Computed values

* tetragonal La6InAgZn4 (I4/mmm), uniaxial strain ε = +2.4% along [001]: vdW-DF2 density of states within about 0.4 eV of the Fermi level 1.127 states/eV per atom, energy relative to the unstrained cell 1.850 meV/atom, uniaxial stress, positive in tension 0.768 GPa
* trigonal ZrTi3C2S2 (P3m1), neutral C antisite on the S site (next to 6 Ti), calculated in a cell of 32 atoms: HSE06 density of states within about 0.4 eV of the Fermi level 0.235 states/eV per atom
* orthorhombic ordered PtGe0.5Sn0.5 (Fdd2): r²SCAN+SOC density of states within about 0.4 eV of the Fermi level 0.381 states/eV per atom
* monoclinic Sr3Pt7Zn2 (C2/m), substitutional Ga impurity at the Zn site, on 1 of 6 sublattice sites: r2SCAN density of states within about 0.4 eV of the Fermi level 0.425 states/eV per atom
* orthorhombic HfMoZrCN2 (Cmcm), at 4 GPa: TM density of states within about 0.4 eV of the Fermi level 0.532 states/eV per atom
* tetragonal Ti2Ge (I4/mcm): PBEsol density of states within about 0.4 eV of the Fermi level 0.687 states/eV per atom
* trigonal ZrW2Te6 (P-31m): vdW-DF3-opt2 density of states within about 0.4 eV of the Fermi level 0.565 states/eV per atom
* CrNi6Sb (P4/mmm), neutral Cr vacancy, 32-atom cell: r²SCAN+rVV10 density of states within about 0.4 eV of the Fermi level 0.889 states/eV per atom, spin polarisation near the Fermi level 2.44 %, net spin moment of the cell 16.01 μB, largest spin moment on one atom 2.623 μB
* tetragonal ScFeGe (I4/mmm), spin polarization neglected: LDA density of states within about 0.4 eV of the Fermi level 0.634 states/eV per atom
* tetragonal Ba2TaS2Se2 (I4/mmm): HSE06 density of states within about 0.4 eV of the Fermi level 0.337 states/eV per atom
* tetragonal Sc2ZrZn (P4/mmm): r²SCAN+SOC density of states within about 0.4 eV of the Fermi level 0.968 states/eV per atom
* tetragonal TiRh2Al (I4/mmm), neutral vacancy on the Rh sublattice, calculated in a cell of 32 atoms: r2SCAN density of states within about 0.4 eV of the Fermi level 0.356 states/eV per atom